DFT results

Q: What does r2SCAN+SOC give for a (10-10) slab of rhombohedral ScLa2 [R32] (7.1 Å film)?
A: The calculated energy gap is 0.00 eV.